r2SCAN + spin-orbit coupling predicts that hole transport in rosiaite-type SrSb₂O₆ (remark: The holes are so heavy that they may hop rather than move in bands, which the calculation assumes) has a Seebeck coefficient at 300 K (doping 1e+18 per cm³) of 769 μV/K, a Seebeck coefficient at 300 K (doping 1e+19 per cm³) of 571 μV/K, a Seebeck coefficient at 300 K (doping 1e+20 per cm³) of 373 μV/K and a Seebeck coefficient at 300 K (doping 1e+21 per cm³) of 184 μV/K.

r²SCAN predicts that SrMg(SO4)2 [R-3] has an isochoric specific heat at 298 K of 0.639 J/(g K).

r²SCAN predicts that a (1 1 0) slab of ordered W₀.₅Mo₀.₅ [Cmmm] has a surface energy of 3.4 J/m2.

r2SCAN+U predicts that Ni₂VO₃(PO₄) [Cm] (T/K = 300) has a lattice thermal conductivity (a) of 3.3 W/(m K), a lattice thermal conductivity (b) of 3.5 W/(m K) and a lattice thermal conductivity (c) of 3.8 W/(m K).